{"compound": "InGaAl4P2As4", "space_group": "C2/m", "method": "HSE06 hybrid DFT", "remark": "doubtful: it includes the strain energy of another functional's geometry", "ΔE_mix vs. Immm GaAl2PAs2 and Immm InAl2PAs2 [meV atom⁻¹]": -0.769}
{"compound": "hexagonal La2O3", "space_group": "P-3m1", "system": "nearest-neighbor Zr(La)–Ge(La) pair", "method": "r2SCAN meta-GGA", "metastable (+/2+) defect level above the top of the valence band [eV]": 3.10, "metastable (2−/−) defect level above the top of the valence band [eV]": 3.47}